With a learned potential, quasi-harmonic to first order, on a structure that the potential relaxed and DFT didn't, we obtain for Mo₂BP₃O₁₂ [P6₃/m, no. 176] a thermal expansion along c at 300 K by a learned potential of 3.4 10⁻⁶/K.